First-principles data

At the rev-vdW-DF2 level, Mg3In2As4 (space group No. 215) shows a cell volume of 245.2 Å³, a number of formula units Z of 1 and a volume per atom of 27.25 Å³.

According to hybrid DFT (HSE06), GaAlB3N5 (space group R3m) has a volume of the unit cell (hexagonal axes) of 233.4 Å³ and a number of formula units Z of 3.

At the DFT (PBEsol) level, NbRuSi2 (space group No. 119) shows a unit cell volume (Z = 2) of 112.3 Å³ and a volume per atom of 14.03 Å³.

According to BEEF-vdW, Ni2InAuSn2 (space group P-4m2) has a volume of the unit cell of 120.1 Å³ and a number of formula units Z of 1.